Simulation summary

CuMgScTe3 (space group P2_1/m) by r2SCAN+rVV10 shifted to the HSE06 gap => refractive index at long wavelengths 3.23, electronic permittivity 10.4, refractive index at 589 nm 4.06, birefringence at long wavelengths 0.133, birefringence at 589 nm 0.699, onset of direct absorption at 1 per μm 1.57 eV
ordered Mg0.4Zn0.6O (space group Imm2) by GGA-PBEsol => lowest optical phonon at the zone centre (negative if imaginary) 82.12 cm⁻¹, mean electronic relative permittivity 4.086, mean lattice thermal conductivity at 300 K 23.96 W/(m K), mean lattice thermal conductivity at 300 K with a single isotope of each element 25.43 W/(m K), long-wavelength refractive index (mean over directions) 2.021
Na2HfTe3 (space group C2/m) by r2SCAN+rVV10 => field gradient Vzz (Hf) -2.91 ×10²¹ V/m², field gradient's asymmetry (Hf) 0.04, quadrupole coupling size (Hf) 237 MHz, highest NQR line (Hf) 50.8 MHz
GdMgIn (space group P-62m) by r²SCAN => states at the Fermi level per eV per atom of its element (Gd 5d) 0.26, states at the Fermi level per eV per atom of its element (Gd 4f) 0.014, states at the Fermi level per eV per atom of its element (In 5s) 0.002, states at the Fermi level per eV per atom of its element (In 5p) 0.11